{"compound": "orthorhombic Ti5FeCo6", "space_group": "Immm", "method": "r²SCAN", "remark": "metallic, and in good metals electrons carry most of the heat", "K/G": 1.76, "longitudinal wave velocity [km s⁻¹]": 6.52, "v_t [km s⁻¹]": 3.71, "average speed of sound [km s⁻¹]": 4.12, "T_D [K]": 522, "κ_min [W/m·K]": 1.4}
{"compound": "hexagonal IrCo5", "space_group": "P-62m", "method": "PBEsol", "calculated VBM–CBM gap [eV]": 0.00}